DFT results

Formula & Symmetry & Theory & Remark & Result \\
\hline
Au$_{4}$GeSiSb$_{4}$ & Amm2 & GGA-PBEsol & - & cell volume V 460.0 Å³; number of atoms in the cell 20 \\
Sc$_{3}$AlN$_{4}$ & I4/mmm & GGA-PBE & - & volume of the unit cell 173.4 Å³; number of formula units Z 2 \\
BiYO$_{3}$ & P3m1 & PET-MAD-S 1.6 (machine-learned potential) & - & volume of the conventional unit cell 72.16 Å³; number of atoms in the cell 5; volume per atom 14.43 Å³ \\
Ti$_{5}$Mo$_{4}$Ni & P4/mmm & r²SCAN & - & cell volume (10 atoms) 152.5 Å³ \\
InCu$_{3}$O$_{2}$ & R-3m & GGA-PBEsol & - & cell volume V (hexagonal axes) 276.5 Å³; number of atoms in the cell 18 \\
Ca4O2TeSe & Amm2 & r²SCAN & - & unit cell volume 364.4 Å³; number of atoms in the cell 16 \\
MnFe$_{6}$Al$_{5}$ & Cmmm & MACE-MPA-0 (machine-learned potential) & - & conventional cell volume 282.3 Å³; number of atoms in the cell 24 \\
RuRh$_{2}$Zn & P4/mmm & rev-vdW-DF2 & - & unit cell volume 54.54 Å³; number of atoms in the cell 4 \\
ZnGaSbTe & R3m & r²SCAN+rVV10 & - & unit cell volume (hexagonal axes) 340.1 Å³; number of formula units Z 3; volume per atom 28.34 Å³ \\
SnTaS$_{2}$Te$_{2}$ & P3m1 & vdW-DF2 & doubtful: this method may have relaxed the cell to another structure than the given one & unit-cell volume (Z = 1) 175.3 Å³ \\
MgZrAs$_{2}$Se$_{6}$ & P-3m1 & r²SCAN+rVV10 & - & volume of the unit cell (10 atoms) 237.4 Å³ \\
BaSr$_{2}$Nb$_{3}$O$_{9}$ & P-3m1 & GGA-PBEsol & - & unit-cell volume 197.7 Å³; number of formula units Z 1 \\